DFT results

Task: estimate the GGA-PBE result for cubic Laves phase ScAl2.
Answer: lowest optical phonon at the zone centre (negative if imaginary) 157.4 cm⁻¹

Q: What does r2SCAN+rVV10 give for triclinic barium pyroborate in #2?
A: The energy of formation is -3.01 eV/atom.

Q: What does GGA-PBE give for ZrNbC2 in R-3m?
A: The volume is 12.2 Å³/atom.

Q: What does HSE give for tetragonal thallium silver fluoride TlAgF3 in #140?
A: The theoretical band gap is 0.00 eV.

Task: estimate the r2SCAN+rVV10 result for cubic ordered Li2Se0.25S0.75 in #221.
Answer: mean electron mass 0.39 m_e

Q: What does HSE give for tetragonal Cu3GaTe2I2 in #115?
A: The theoretical least direct gap is 1.30 eV.

Task: estimate the PBE+D3 result for monoclinic (HClO)2(Cl2) in #14.
Answer: net moment 0.00 μB/atom

Q: What does r²SCAN give for Be3TaBO7 in R3m?
A: The density is 5.05 g/cm³ and the cohesive energy is 6.67 eV/atom.

Task: estimate the rev-vdW-DF2 result for tetragonal barium tin oxide BaSnO2 in #99 (constrained to the PbSnO2 lattice).
Answer: hole mass (harmonic mean over directions) 0.916 m_e

Q: What does GGA-PBEsol give for Zr4CON2 in I4/mmm?
A: The phonon-limited resistivity at 300 K is 14.7 μΩ cm.

Task: estimate the r2SCAN, for the best-conducting or the mean polarisation result for cubic BaPt2 intermetallic in #227.
Answer: energy of the lowest plasmon for the best-conducting or the mean polarisation 11.67 eV

Q: What does MACE-MPA-0 (machine-learned potential) give for hexagonal platinum silicide Pt2Si3 in #194 (under biaxial strain of -0.8% in the (0001) plane)?
A: The energy relative to the unstrained cell is 1.773 meV/atom and the mean in-plane stress, positive in tension is -2.222 GPa.

Task: estimate the PBE+U result for monoclinic Eu3Cu4Ga7 intermetallic in #12.
Answer: largest spin moment on one atom 6.730 μB

Task: estimate the r²SCAN result for hexagonal actinium boride AcB6 in #191.
Answer: width of the clear window above the lowest plasmon 0.68 eV, width of the hyperbolic range of photon energy 0.00 eV, chroma C* 21, lightness L* 44, redness a* -5 and yellowness b* -21

Q: What does r2SCAN+rVV10 give for tetragonal barium lanthanum nickel oxide BaLaNiO4 in #107?
A: The density is 6.94 g/cm³, the energy above competing phases is 12 meV/atom, the cohesive energy is 5.90 eV/atom and the states at Fermi level is 0.11 per eV per atom.

Q: What does HSE06@PBE give for indium phosphide (ε_biax = +1.5% in the (001) plane, all other strains zero)?
A: The theoretical band gap is 1.09 eV.
In experiments on unstrained InP (cubic (-43m), F-43m), the band gap is 1.35 eV.

Task: estimate the r2SCAN0 result for zinc-blende BeS in F-43m (-3% uniaxial strain along [111]).
Answer: theoretical band gap 4.75 eV
Experimentally, unstrained BeS (F-43m) has a band gap of 5.5 eV.

Task: estimate the r2SCAN+rVV10 result for triclinic Rb2AsTe2 in #2.
Answer: energy of formation -0.79 eV/atom

Q: What does r2SCAN+U give for monoclinic lithium cobalt manganese oxide Li3CoMnO5 in #12 (remark: the magnetic order is undecided)?
A: The largest atomic moment is 2.61 μB, the magnetisation is 0.00 T and the lead of parallel spins over the best other order is 0.0 meV per magnetic atom.

Task: estimate the G0W0 with spin-orbit coupling result for tetragonal barium ditelluride in #140.
Answer: theoretical band gap 1.52 eV

Q: What does r²SCAN give for tetragonal cesium calcium tin oxide Cs2CaSnO4 in #82?
A: The energy of formation is -2.06 eV/atom.

Task: estimate the r2SCAN+rVV10 result for tetragonal ditantalum silicide in #140.
Answer: width of the hyperbolic range of photon energy 0.00 eV, chroma C* 1, lightness L* 77, redness a* -1, yellowness b* 0.00 and least plasma energy over polarisations 3.35 eV

Task: estimate the r²SCAN result for hexagonal La3PdPt2Sn3 intermetallic in #189.
Answer: net moment 0.00 μB/atom

Task: estimate the r2SCAN+rVV10 result for monoclinic ordered EuI1.5Br0.5 in #11.
Answer: density 6.14 g/cm³, energy above competing phases 9 meV/atom and cohesive energy 3.75 eV/atom